DFT results

HSE06 run on Ir₂Zr₂Ca in I4/mmm, (001)-plane biaxial strain: +3% finished: lowest optical phonon at the zone centre (negative if imaginary) = 97.65 cm⁻¹
MACE-MPA-0 (machine-learned potential) run on FeMnNb₄Ta₄ in Cmmm finished: lowest optical phonon at the zone centre (negative if imaginary) = 68.55 cm⁻¹
PBEsol+D3(BJ) run on wurtzite ZnTe in P63mc, +2% biaxial strain in the (11-20) plane finished: lowest optical phonon at the zone centre (negative if imaginary) = 30.89 cm⁻¹
PBEsol run on Cd₃Sb₂ in P3̄m1 finished: lowest optical phonon at the zone centre (negative if imaginary) = 42.43 cm⁻¹
PBEsol run on VIr3 in Pm-3m finished: lowest optical phonon at the zone centre (negative if imaginary) = 123.7 cm⁻¹
PBEsol run on Ga₂Fe₂YC in P4/mmm, (001)-plane biaxial strain: +1.5% finished: lowest optical phonon at the zone centre (negative if imaginary) = 131.3 cm⁻¹
r2SCAN+D3(BJ)-ATM run on Li₄OI₂ in I4/mmm, same cell size and shape as Li₄OBr₂ finished: lowest optical phonon at the zone centre (negative if imaginary) = 92.63 cm⁻¹, mean electronic relative permittivity = 4.372, long-wavelength refractive index (mean over directions) = 2.091, birefringence (extraordinary less ordinary index) = -0.004
PBEsol run on Ga₂Zn₂CaBa in P3̄m1 finished: lowest optical phonon at the zone centre (negative if imaginary) = 58.04 cm⁻¹, resistivity from phonons at 300 K (in the basal plane) = 35.74 μΩ cm, resistivity from phonons at 300 K (along c) = 39.33 μΩ cm, electron-phonon coupling constant λ = 0.358, electrons' mean free path at 300 K = 6.862 nm
SevenNet-0 (machine-learned potential) run on Ag2NaNbSe4 in I-42m, on the lattice of K2NaNbSe4 finished: lowest optical phonon at the zone centre (negative if imaginary) = -69.86 cm⁻¹
r2SCAN run on Ga₅N₂P₂Sb in R3m finished: lowest optical phonon at the zone centre (negative if imaginary) = 37.63 cm⁻¹
HSE06 run on ZnCo₂Nb in Fm3̄m, biaxially strained by +2.4% in the (001) plane, cell otherwise fixed (remark: doubtful) finished: lowest optical phonon at the zone centre (negative if imaginary) = 167.3 cm⁻¹
PBEsol run on Rh₇W in Fm3̄m finished: lowest optical phonon at the zone centre (negative if imaginary) = 95.99 cm⁻¹, electron-phonon coupling constant λ = 0.319, electrons' mean free path at 300 K = 7.988 nm
PBEsol run on CsLi2P in Pmmn finished: lowest optical phonon at the zone centre (negative if imaginary) = 33.75 cm⁻¹
PBEsol run on W₂HgZn₃O₈ in P1 finished: lowest optical phonon at the zone centre (negative if imaginary) = 33.26 cm⁻¹, mean electronic relative permittivity = 7.189, long-wavelength refractive index (mean over directions) = 2.681
vdW-DF2 run on Pt3Al in Pm-3m finished: lowest optical phonon at the zone centre (negative if imaginary) = 70.74 cm⁻¹
r2SCAN run on In4N2PAs in Pm finished: lowest optical phonon at the zone centre (negative if imaginary) = 43.36 cm⁻¹
vdW-DF3-opt1 run on As₄Se₃ in R3̄m, pressurized to 3 GPa finished: lowest optical phonon at the zone centre (negative if imaginary) = 50.45 cm⁻¹
rev-vdW-DF2 run on TiSn₂S₆ in P3̄1m finished: lowest optical phonon at the zone centre (negative if imaginary) = -76.66 cm⁻¹
PBEsol run on Zn₅Pt₃ in Cmmm finished: lowest optical phonon at the zone centre (negative if imaginary) = 57.05 cm⁻¹, electron-phonon coupling constant λ = 0.273, electrons' mean free path at 300 K = 16.07 nm
MACE-MPA-0 (machine-learned potential) run on Ba₂GeO₄ in I4/mmm, +1% uniaxial strain parallel to [001] finished: lowest optical phonon at the zone centre (negative if imaginary) = 96.00 cm⁻¹
LDA run on IrSrRbH₆ in F4̄3m finished: lowest optical phonon at the zone centre (negative if imaginary) = 101.5 cm⁻¹
PBEsol run on TlYSe₂ in P6₃/mmc finished: lowest optical phonon at the zone centre (negative if imaginary) = 35.65 cm⁻¹, mean electronic relative permittivity = 8.632, mean lattice thermal conductivity at 300 K = 1.619 W/(m K), lattice thermal conductivity across the c axis at 300 K = 1.882 W/(m K), lattice thermal conductivity along the c axis at 300 K = 1.092 W/(m K), mean lattice thermal conductivity at 300 K with a single isotope of each element = 1.624 W/(m K)
HSE12s run on anti-CdI2-type Ti₂O, +3% shear, axes [112̄0] and [11̄00] finished: lowest optical phonon at the zone centre (negative if imaginary) = 182.5 cm⁻¹
r2SCAN run on SiC2N4 in Pn-3m, at 3 GPa finished: lowest optical phonon at the zone centre (negative if imaginary) = -143.6 cm⁻¹, mean electronic relative permittivity = 2.482, long-wavelength refractive index (mean over directions) = 1.575, birefringence (extraordinary less ordinary index) = 0.000